Computed values

rhombohedral Ir₄Ru (10-11) surface in R-3m, 9.3 Å film by r2SCAN => E_surf 3.1 J/m^2
monoclinic Mo₃Si₄Y₂ (30-2) surface in P2₁/c by r2SCAN => E_surf 2.0 J/m^2
tetragonal Be₂CuGaTe₄ (110) surface in I-42m by r2SCAN => E_surf 0.4 J/m^2
MnCoB in Pnma, (102) surface by r2SCAN => E_surf 2.6 J/m^2
HfTiW4 in F-43m, (210) surface by r2SCAN => E_surf 3.3 J/m^2
YCo9Si2 in I41/amd, (001) surface by r2SCAN => E_surf 2.3 J/m^2
monoclinic Ca₂O₁₆Te₇ (20-1) surface in C2 by r2SCAN => E_surf 0.3 J/m^2
cubic Co₄H (221) surface in Pm-3m by r2SCAN => E_surf 2.3 J/m^2